According to DFT (r2SCAN), ZrAl3-type MnPd3 has a r2SCAN saturation magnetization μ_0M_s of 0.00 T.